{"compound": "Pr4Ge2Cl3", "space_group": "P-3m1", "method": "r2SCAN with the coupling to phonons", "Sommerfeld coefficient γ in r2SCAN [mJ/(mol K²)]": 8.79}
{"compound": "monoclinic Nb₆C₅", "method": "r2SCAN with the coupling to phonons", "Sommerfeld coefficient γ in r2SCAN [mJ/(mol K²)]": 14.60}
{"compound": "Zr₆ON₂", "space_group": "Pnnm, no. 58", "method": "r2SCAN with the coupling to phonons", "Sommerfeld coefficient γ in r2SCAN [mJ/(mol K²)]": 23.11}
{"compound": "PdPb₃Bi₂", "space_group": "P4/nmm, no. 129", "method": "r2SCAN with the coupling to phonons", "Sommerfeld coefficient γ in r2SCAN [mJ/(mol K²)]": 18.02}
{"compound": "C40 TaGe₂", "method": "r2SCAN with the coupling to phonons", "Sommerfeld coefficient γ in r2SCAN [mJ/(mol K²)]": 4.73}